KPdF6 [R-3m] by r2SCAN meta-GGA → net spin moment 0.12 μB per atom
CrTi2Se6 [C2/m] by r2SCAN+rVV10 → net spin moment 0.29 μB per atom
CsUBr5 [C2/c] by r2SCAN+U → net spin moment 0.00 μB per atom
Pt3Co2 [Cmmm] by DFT (PBEsol) → net spin moment 1.00 μB per atom
BaEu4Y4 [I4/mmm] by r2SCAN meta-GGA → net spin moment 3.61 μB per atom
Cu2GaAlS4 [I-4] by r2SCAN+rVV10 → net spin moment 0.00 μB per atom
Lu4C3 [I-43d] by r2SCAN meta-GGA → net spin moment 0.00 μB per atom
HfTi2Sb [Cmcm] by r2SCAN meta-GGA → net spin moment 0.00 μB per atom
Ca2Cu3O5 [Immm] by r2SCAN meta-GGA → net spin moment 0.00 μB per atom
AuInI4 [I-4] by r2SCAN+rVV10 → net spin moment 0.00 μB per atom
NiHfTe4 [P31m] by r2SCAN+rVV10 → net spin moment 0.00 μB per atom
Zn3GaFeO6 [R3m], using the Zn3InFeO6 cell parameters by EV93 → net spin moment 0.25 μB per atom
VAu2 [Cmcm] by vdW-DF-cx (remark: in its own antiferromagnetic order) → net spin moment 0.00 μB per atom
Gd4Si3S12 [R3c] by r2SCAN meta-GGA → net spin moment 0.00 μB per atom
CoGaB2O6 [R-3], spins ferromagnetic by SOGGA11 → net spin moment 0.40 μB per atom
Magnéli phase V5O9 by r2SCANh → net spin moment 0.50 μB per atom